Simulation summary

We ran hybrid DFT (HSE06) on Al$_{2}$GeTe (space group #122) (elements: Ge and Te) and found that its formation energy E$_{f}$ of the most favorable Ge–Te swap defect is 0.73 eV.